{"formula": "B4 Ni2 Rh3", "sg": "P6_3/mmc", "xc": "DFT (PBE)", "unit cell volume (Z = 2) [Å³]": 182.3, "volume per atom [Å³]": 10.13}
{"formula": "C1 Nb1 V1", "sg": "P4/nmm", "xc": "r2SCAN meta-GGA", "unit cell volume (Z = 2) [Å³]": 73.16, "volume per atom [Å³]": 12.19}
{"formula": "Ni2 Zr3", "sg": "Immm", "xc": "r2SCAN meta-GGA", "unit cell volume [Å³]": 181.6, "number of formula units Z": 2}
{"formula": "As1 Ga3 P2", "sg": "P6_3mc", "xc": "PET-MAD-S 1.6+D3(BJ) (machine-learned potential)", "unit cell volume (12 atoms) [Å³]": 249.0}
{"formula": "InGaAsSb", "sg": "P4/mmm", "xc": "DFT (PBEsol)", "unit cell volume [Å³]": 92.63, "number of formula units Z": 1, "volume per atom [Å³]": 23.16}
{"formula": "Ge2AsF", "sg": "Pmn21", "xc": "DFT-LDA", "unit cell volume [Å³]": 155.0, "number of atoms in the cell": 8}
{"formula": "monoclinic V6C5", "sg": "C2/m", "xc": "r2SCAN meta-GGA", "unit cell volume (Z = 2) [Å³]": 213.2, "volume per atom [Å³]": 9.690}
{"formula": "Pd5Ag2Bi", "sg": "I4/mmm", "xc": "r2SCAN meta-GGA", "unit cell volume (Z = 2) [Å³]": 266.2, "volume per atom [Å³]": 16.64}
{"formula": "gallium(III) phosphide", "xc": "DFT (PBE)", "unit cell volume (Z = 4) [Å³]": 166.6}
{"formula": "ordered Si0.5Ge2.5P4", "sg": "Pm", "xc": "DFT (PBEsol)", "unit cell volume (14 atoms) [Å³]": 311.2}
{"formula": "CdI2-type VCl2", "sg": "P-3m1", "xc": "HSE06 hybrid DFT", "unit cell volume (3 atoms) [Å³]": 76.11}
{"formula": "Cu3 Ge1 O5", "sg": "P-1", "xc": "r2SCAN meta-GGA", "unit cell volume (18 atoms) [Å³]": 187.0}
{"formula": "GeS", "sg": "P42/mnm", "xc": "r2SCAN meta-GGA", "unit cell volume [Å³]": 167.0, "number of atoms in the cell": 8, "volume per atom [Å³]": 20.87}
{"formula": "Cd2 O4 Pb1", "sg": "C2/m", "xc": "AM05", "unit cell volume [Å³]": 203.9, "number of atoms in the cell": 14, "volume per atom [Å³]": 14.56}
{"formula": "Ge1 Mg2 O6 Si1", "sg": "C2/m", "xc": "r2SCAN meta-GGA", "unit cell volume [Å³]": 171.9, "number of formula units Z": 2}
{"formula": "Ag1 Al1 Hg2 S4", "sg": "I-42m", "xc": "r2SCAN meta-GGA", "unit cell volume [Å³]": 376.6, "number of formula units Z": 2, "volume per atom [Å³]": 23.54}
{"formula": "cesium trivanadate", "sg": "P2_1/m", "xc": "r2SCAN+rVV10", "unit cell volume (24 atoms) [Å³]": 340.8}
{"formula": "As1 Se4 Te1", "sg": "C2/m", "xc": "vdW-DF-cx", "unit cell volume [Å³]": 291.5, "number of formula units Z": 2, "volume per atom [Å³]": 24.29}
{"formula": "Co1 Fe1 Ni1", "sg": "P3m1", "xc": "PET-OMat-S (machine-learned potential)", "unit cell volume [Å³]": 33.26, "number of formula units Z": 1}
{"formula": "Cu2 F1 O2", "sg": "I4/mmm", "xc": "r2SCAN meta-GGA", "unit cell volume (10 atoms) [Å³]": 135.7}
{"formula": "Zr2Ti2SbAs", "sg": "I4mm", "xc": "r2SCAN meta-GGA", "unit cell volume [Å³]": 229.7, "number of atoms in the cell": 12, "volume per atom [Å³]": 19.14}
{"formula": "F4 Ge1 Mg1", "sg": "Amm2", "xc": "DFT (PBEsol)", "unit cell volume [Å³]": 141.1, "number of atoms in the cell": 12, "volume per atom [Å³]": 11.76}
{"formula": "W3Ta2NbAl2", "sg": "Pm", "xc": "r2SCAN meta-GGA", "unit cell volume [Å³]": 130.2, "number of formula units Z": 1}
{"formula": "Al7 P6 Sb1", "sg": "Cm", "xc": "DFT (PBEsol)", "unit cell volume (28 atoms) [Å³]": 602.8, "volume per atom [Å³]": 21.53}